At the DFT-r2SCAN level, Ba₄Ga₅AlO₁₂Te [I4̄] shows a net magnetic moment of 0.00 μB per formula unit.

According to DFT-r2SCAN, K₂TcN₃ [Cmcm] has a total spin moment per formula unit of 0.00 μB.

According to DFT-r2SCAN, MnCo₂S₄ [P1̄] (remark: not the ground state; doubtful: it relaxed to a cell whose proportions differ from the given one's by over 8%) has a total magnetic moment of 0.00 μB per formula unit.

According to LDA+U, MnPtH₆ [R3̄] has a total magnetic moment per formula unit of 0.00 μB.

According to r2SCAN+U, Rb₃TiF₆ [P1̄] has a total magnetic moment of 1.0 μB/formula unit.

At the DFT-PBE level, FeCuSi₂ [Pmn2₁] (remark: another spin order may be lower) shows a total moment μ_tot of 0.97 μB per formula unit.

According to r2SCAN+rVV10, Nb₄W₂CoCu [R3̄m] (remark: another spin order may be lower) has a magnetic moment of 1.38 μB per formula unit.

According to r2SCAN+rVV10, BaSi₃P₂Se₄ [C2] has a net moment per formula unit of 0.00 μB.

At the DFT-r2SCAN level, LiScAu₆ [Fm3̄m] shows a total spin moment of 0.00 μB per formula unit.

At the DFT-HSE06 level, CoCd3O4 [Pmmm] shows a magnetic moment of 0.00 μB/formula unit.

At the DFT-r2SCAN level, Ti₄SnSb [P6̄m2] shows a net moment per formula unit of 1.06 μB.

According to DFT-r2SCAN, Ba₂MgTeS₂ [Pnma] has a total magnetic moment of 0.00 μB/formula unit.

At the LDA (VWN) level, L12-ordered Fe₃Pt shows a total spin moment of 8.24 μB/formula unit.

According to vdW-DF-C09, Ba₂IrCuO₆ [I4/m] (remark: doubtful: a missing or small moment may come from starting with too little spin, or none) has a magnetic moment per formula unit of 0.01 μB.

At the DFT-PBEsol level, Mg3NiO4 [Pm-3m] (remark: not the ground state) shows a total spin moment of 0.00 μB per formula unit.

At the r2SCAN+rVV10 level, BiSnSe₂ [R3̄m] shows a total magnetic moment of 0.00 μB/formula unit.

At the DFT-r2SCAN level, Sn₃VS₈ [Pmm2] (remark: another spin order may be lower) shows a total magnetic moment of 1.19 μB per formula unit.

According to r2SCAN+rVV10, BaIrAs [P2₁3] has a total magnetic moment of 0.00 μB per formula unit.

At the DFT-r2SCAN level, V3N2 [R-3c] shows a total moment μ_tot of 0.00 μB per formula unit.

According to DFT-r2SCAN, TiFeGe₂ [Pbam] has a total spin moment per formula unit of 0.00 μB.

At the DFT-PBE level, Cu₂CoGeS₄ [I4̄2m] shows a total magnetic moment per formula unit of 0.00 μB.

According to DFT-r2SCAN, Laves phase CsBi₂ has a magnetic moment of 0.00 μB/formula unit.

At the r2SCAN+rVV10 level, Sc2ZrReC4 [Immm] shows a total spin moment of 0.00 μB per formula unit.

At the r2SCAN+D4 level, WTe2Cl4 [Cm] shows a net moment per formula unit of 0.00 μB.